Simulation summary

| Compound | Space group | Functional | Remark | Result |
|---|---|---|---|---|
| ScAl$_{3}$C$_{3}$ | P6$_{3}$/mmc | PBE | - | cell volume (Z = 2) 164.2 Å³; volume per atom 11.73 Å³ |
| NiOTe | P4/nmm | r2SCAN | - | cell volume (Z = 2) 105.2 Å³; volume per atom 17.53 Å³ |
| Li2NbVS4 | Amm2 | PBEsol | doubtful: it relaxed to a cell whose proportions differ from the given one's by over 8% | cell volume 234.8 Å³; number of formula units Z 2 |
| delta-Sb$_{2}$Te | - | r2SCAN+rVV10 | - | cell volume (Z = 3) 286.2 Å³; volume per atom 31.80 Å³ |